Calculated properties

Formula; Space group; System; Functional; Remark; Result; measured
InScSe3; P63/mmc; -; PW91; -; min. optical phonon freq. at Γ (imag. as negative) 21.65 cm⁻¹; -
α-Sc; -; -; DFT (PBE); -; "density of electronic states g(E) within roughly 0.2 eV on either side of the Fermi level 2.009 states/eV per atom; avg. Fermi velocity vF 2.279 10⁵ m/s; direction-averaged ωp 3.771 eV; ωp (basal plane) 3.089 eV; intraband plasma frequency ωp (E ∥ c) 4.854 eV; orientationally averaged ρλ figure of merit 9.052 10⁻¹⁶ Ω m²"; -
Ba₂MnReO₆; Fm3̄m; -; DFT (PBE); -; "crystal density 7.33 g/cm³; energy relative to competing phases 36 meV per atom; crystal binding energy relative to isolated atoms 5.62 eV per atom; total DOS at the Fermi energy 0.33 per eV per atom"; -
In₃AlP₃Sb; Amm2; neutral Al-on-Sb antisite defect, 32-atom supercell, referenced to the pure elements; DFT (PBE); -; energy of formation 2.18 eV; -
BaMg(CO3)2; R-3; -; DFT (PBEsol); -; computed Eg 4.41 eV; -
WO₃; P2₁/c; -; r²SCAN+rVV10; -; "crystal density 7.56 g/cm³; energy relative to competing phases -56 meV per atom; crystal binding energy relative to isolated atoms 6.57 eV per atom"; WO3 (triclinic, P-1): density = 7.16 g/cm³, cohesive energy = 6.3084 eV per atom (0 K)
MgZnPI; P3m1; -; DFT (PBEsol); doubtful; εs 13.2; -
BeCN₂; Cmm2; -; r2SCAN meta-GGA; -; "crystal density 2.09 g/cm³; crystal binding energy relative to isolated atoms 5.74 eV per atom"; -